First-principles data

LiNi3O4 (Cmmm, no. 65) | HSE06 | unit cell volume: 140.0 Å³ | number of atoms in the cell: 16
Ir3Cu4Al3 (P2/m, no. 10) | PET-OMat-S (machine-learned potential) | unit cell volume (Z = 1): 140.0 Å³